First-principles data

DFT-HSE06 gives chlorine incorporated on the oxygen site (Cl$_{\mathrm{O}}$) in melt-quenched amorphous Hf$_{18.18}$Si$_{18.18}$N$_{18.18}$O$_{45.45}$ (at.%) (remark: this method missed its lab check in oxides; a learned potential made the glass; only 3 of 6 sites gave a value) a site-to-site standard deviation of the vertical transition level (0 → +1) relative to the valence band maximum of 0.25 eV and a site-to-site standard deviation of the vertical transition level (0 → -1) relative to the valence band maximum of 0.14 eV.
DFT-HSE06 gives carbon incorporated on the oxygen site (C$_{\mathrm{O}}$) in melt-quenched amorphous Y$_{40}$O$_{60}$ (at.%) (remark: this method missed its lab check; a learned potential made the glass) a site-to-site standard deviation of the vertical transition level (-2 → -1) relative to the valence band maximum of 0.22 eV.
DFT-HSE06 predicts that Nb on Zr's site in amorphous ZrO2 (remark: this method missed its lab check; a learned potential made the glass) has a site-to-site standard deviation of the vertical transition level (+1 → 0) relative to the valence band maximum of 0.22 eV, a site-to-site standard deviation of the vertical transition level (0 → +1) relative to the valence band maximum of 0.12 eV and a site-to-site standard deviation of the vertical transition level (-1 → 0) relative to the valence band maximum of 0.27 eV.
DFT-HSE06 gives fluorine incorporated on the oxygen site (F$_{\mathrm{O}}$) in melt-quenched amorphous Nb$_{28.57}$O$_{71.43}$ (at.%) (remark: this method missed its lab check; a learned potential made the glass; only 2 of 6 sites gave a value) a site-to-site standard deviation of the vertical transition level (-1 → 0) relative to the valence band maximum of 0.27 eV.